Computed values

Ruddlesden-Popper Ti$_{2}$Ca$_{3}$O$_{7}$ | r2SCAN meta-GGA | elastic stiffness C44 83.7 GPa | elastic stiffness C55 90.8 GPa | elastic stiffness C66 92.2 GPa
monoclinic W$_{2}$YRbO$_{8}$ | r2SCAN meta-GGA | average Rb Bader charge 0.88 e | average Y Bader charge 2.33 e | average W Bader charge 3.08 e | average O Bader charge -1.17 e
NpCeNa$_{2}$Br$_{8}$ (P$\bar{1}$, No. 2) | r²SCAN+U | magnitude of the Ce spin magnetic moment with spin-orbit coupling 1.00 μ_B | magnitude of the Np spin magnetic moment with spin-orbit coupling 3.63 μ_B | net spin moment with SOC 4.87 μB per formula unit
beta-Ga2O3 (C2/m), S on O's site next to interstitial O | HSE06 hybrid DFT (remark: S_O–O_i(+2) has rearranged away from the named sites) | E$_{bind}$ (energy cost of separating the pair) for ($\mathrm{S_{O}}$–$\mathrm{O_{i}}$)$^{2+}$ formed from $\mathrm{S_{O}}^{2+}$ + $\mathrm{O_{i}}^{0}$ 2.78 eV
6H-SiC(0001)/YH$_{2}$ interface | r2SCAN meta-GGA | interface energy E$_{int}$ 1.52 J/m^2
Bi$_{2}$Ba$_{2}$O$_{2}$S$_{3}$ (C2/m, No. 12) | r²SCAN shifted to the HSE06 gap + spin-orbit coupling | refractive index along the c axis at 589 nm 2.39 | refractive index at 589 nm normal to the bc plane 3.58 | refractive index at 589 nm for light polarized along b 3.87
Sc(TeO3)F (Pnna) | r2SCAN meta-GGA | Fröhlich α (electrons) 4.00 | polaron binding energy E$_{pol}$ (electron) 270 meV | dimensionless Fröhlich hole–phonon coupling constant 5.62 | average longitudinal optical (LO) phonon energy 63 meV
Sc3Sb2Te (Immm) | DFT (PBEsol) (remark: doubtful: it relaxed to a cell whose proportions differ from the given one's by over 8%) | DOS near E$_{F}$ (about ±0.4 eV) 0.428 states/eV per atom
Hf$_{2}$FeLiO$_{6}$ (R3, No. 146) | vdW-DF-cx+U | net magnetization 0.5 μB/atom
IrAg$_{7}$F$_{12}$ (P$\bar{1}$, No. 2) | r2SCAN meta-GGA | elastic stiffness C45 -2.8 GPa | elastic stiffness C46 1.2 GPa | elastic stiffness C56 -0.9 GPa
Ti3Zn2Al2 (Cmmm) | DFT (PBEsol) | net magnetization 0.0 μB/atom
Fe$_{2}$PS$_{3}$ (Pm, No. 6) | r2SCAN meta-GGA | minimum phosphorus–sulfur bond distance d$_{min}$ 2.16 Å | minimum iron–phosphorus bond distance d$_{min}$ 2.21 Å | minimum iron–sulfur bond distance d$_{min}$ 2.23 Å